First-principles data

compound & space group & theory & result \\
\hline
MgNiIr₂B (magnesium nickel iridium boride) & #123 & r2SCAN & Vzz(Mg) -0.95 ×10²¹ V/m²; EFG asymmetry parameter η at the Mg site 0.00; magnitude of CQ(Mg) 4.58 MHz; highest ν_NQR(Mg) 1.38 MHz; Vzz(Ni) 2.38 ×10²¹ V/m²; EFG asymmetry parameter η at the Ni site 0.00 \\
YMgO₄B & #62 & r2SCAN & Vzz(B) 2.78 ×10²¹ V/m²; EFG asymmetry parameter η at the B site 0.09; magnitude of CQ(B) 2.73 MHz; highest ν_NQR(B) 1.37 MHz \\
C₁₈H₂₂N₂O₆ & #5 & r²SCAN+rVV10 & Vzz(N) -7.69 ×10²¹ V/m²; EFG asymmetry parameter η at the N site 0.08; magnitude of CQ(N) 3.80 MHz; highest ν_NQR(N) 2.93 MHz \\
intermetallic ScAg₂Au & #59 & r2SCAN & Vzz(Sc) 1.05 ×10²¹ V/m²; EFG asymmetry parameter η at the Sc site 0.74; magnitude of CQ(Sc) 5.60 MHz; highest ν_NQR(Sc) 1.13 MHz; Vzz(Ag) 0.86 ×10²¹ V/m² \\
YCBr & C2/m & r²SCAN+rVV10 & Vzz(Y) -6.30 ×10²¹ V/m²; EFG asymmetry parameter η at the Y site 0.11; Vzz(C) -4.68 ×10²¹ V/m²; EFG asymmetry parameter η at the C site 0.09; Vzz(Br) 3.52 ×10²¹ V/m²; EFG asymmetry parameter η at the Br site 0.14 \\
intermetallic MgZn₂Al₃ & #71 & r2SCAN & Vzz(Mg) -0.21 ×10²¹ V/m²; EFG asymmetry parameter η at the Mg site 0.99; magnitude of CQ(Mg) 1.03 MHz; highest ν_NQR(Mg) 0.274 MHz \\
Mn₂FeZnC (manganese iron zinc carbide) & #123 & r2SCAN & Vzz(Mn) -9.69 ×10²¹ V/m²; EFG asymmetry parameter η at the Mn site 0.14; magnitude of CQ(Mn) 77.3 MHz; highest ν_NQR(Mn) 23.1 MHz; Vzz(Fe) -8.55 ×10²¹ V/m²; EFG asymmetry parameter η at the Fe site 0.12 \\
AuNb₄GeC₂ & #187 & r2SCAN & Vzz(Ge) -15.5 ×10²¹ V/m²; EFG asymmetry parameter η at the Ge site 0.00; magnitude of CQ(Ge) 73.4 MHz; highest ν_NQR(Ge) 12.2 MHz; EFG asymmetry parameter η at the C site 0.00 \\
K₃Tl₃HgBr₈ (potassium thallium mercury bromide) & #166 & r²SCAN+rVV10 & Vzz(K) 0.88 ×10²¹ V/m²; EFG asymmetry parameter η at the K site 0.55; magnitude of CQ(K) 1.29 MHz; highest ν_NQR(K) 0.675 MHz; Vzz(Tl) 5.10 ×10²¹ V/m²; EFG asymmetry parameter η at the Tl site 0.70 \\
Ag₂MgGaTe₄ (silver magnesium gallium telluride) & #82 & r²SCAN+rVV10 & Vzz(Mg) -0.21 ×10²¹ V/m²; EFG asymmetry parameter η at the Mg site 0.00; magnitude of CQ(Mg) 0.995 MHz; highest ν_NQR(Mg) 0.298 MHz; Vzz(Ga) -0.02 ×10²¹ V/m²; Vzz(Te) 24.0 ×10²¹ V/m² \\
Cr₂Ba₃SbO₉ & #40 & r²SCAN+U & Vzz(Cr) -4.86 ×10²¹ V/m²; EFG asymmetry parameter η at the Cr site 0.25; magnitude of CQ(Cr) 17.6 MHz; highest ν_NQR(Cr) 8.91 MHz; Vzz(Sb) -1.33 ×10²¹ V/m²; EFG asymmetry parameter η at the Sb site 0.78 \\
Sc₁₀B₂Cl₁₅ & #2 & r2SCAN & Vzz(B) 0.09 ×10²¹ V/m²; EFG asymmetry parameter η at the B site 0.30; magnitude of CQ(B) 0.091 MHz; highest ν_NQR(B) 0.046 MHz \\